- CaSr4B3N6 (Im-3m): r²SCAN average Bader volume per Sr atom 18.2 Å^3, average Bader volume per Ca atom 11.4 Å^3, average Bader volume per B atom 4.0 Å^3, average Bader volume per N atom 20.5 Å^3
- germanium/Al0.5625Ga0.4375As0.75P0.25 heterojunction, (110) orientation, at the in-plane lattice constant of Ge: HSE06+SOC (remark: this method failed a lab check: barrier for electrons) electron barrier from Ge into Al0.5625Ga0.4375As0.75P0.25 0.202 eV
- C8H15AlN4O8P2 (P-1): r²SCAN+rVV10 energy above the convex hull 117 meV/atom, cohesive energy of the solid 4.83 eV per atom, ρ 1.77 g cm⁻³
- IrRh2In3 intermetallic (Cmmm): HSE12s density of electronic states g(E) within roughly 0.4 eV on either side of the Fermi level 0.263 states/eV per atom
- C11H10N4 (P-1): r²SCAN+SOC SOC-induced valence-band spin splitting 0.00 meV, VB spin-splitting coefficient α 0.00 eV Å, spin splitting ΔCB 0.00 meV, spin-splitting parameter α of the conduction band 0.00 eV Å
- Sc3RhNi2 (P4/mmm), (110) surface, 4.4 Å film: PBEsol work function 3.4 eV
- tin telluride Sn5Te6 (R-3m): HSE06+D3 (remark: without scattering by electrons; metallic, and in good metals electrons carry most of the heat; the lattice part leaves out scattering by electrons, so may be too high) electronic part of the thermal conductivity (WF law, r2SCAN, 300 K) 6.70 W m⁻¹ K⁻¹, isotopically pure mean κL at 300 K (HSE06, BTE) 2.67 W m⁻¹ K⁻¹
- HfTi2AlC (P4/mmm): r²SCAN imaginary part of the dielectric constant due to interband transitions at 3 eV 18, imaginary part of the dielectric constant due to interband transitions at 5 eV 6.9
- CrB2O6 (Ibam): r²SCAN shifted to the HSE06 gap refractive index along the a axis at 589 nm 2.12, refractive index nb at 589 nm 2.40, RI at 589 nm (along c) 2.53
- Y3O4Cl (Cmcm): r²SCAN ωLO,max 647 1/cm
- C11H14N4O7 (P-1): r²SCAN+SOC band gap Eg including spin-orbit coupling (r2SCAN) 2.08 eV
- CaMg2S3 (P-3m1): r²SCAN+SOC ΔSO 0.090 eV, SOC-induced valence-band spin splitting 0.00 meV, VB spin-splitting coefficient α 0.00 eV Å, spin splitting ΔCB 0.00 meV, spin-splitting parameter α of the conduction band 0.00 eV Å
- niobium molybdenum oxide Nb2MoO8 (C2/m): SCAN+rVV10 (remark: doubtful: it includes the strain energy of another functional's geometry) formation energy from the elements -2.6 eV per atom
- WRhPt intermetallic (I4mm): r²SCAN spectral extent of optical hyperbolicity 0.00 eV, mean imaginary dielectric constant ε₂ due to interband transitions at wavelengths of 800 to 2500 nm 62
- RbKGaF5 (Pmmm): r²SCAN ρ 3.382 g cm⁻³, average distance from each atom to its closest neighbor 2.135 angstrom, length of lattice vector a 3.880 angstrom, cell length b 5.894 angstrom, unit-cell parameter c 6.211 angstrom, ⟨dNN⟩ (Ga site, 6-fold coordination) 1.892 angstrom
- MoTeS/palladium disulfide bilayer: r²SCAN+rVV10 interlayer binding energy 16.9 meV/Å², interlayer spacing 3.20 angstrom, interface dipole Δ 0.123 eV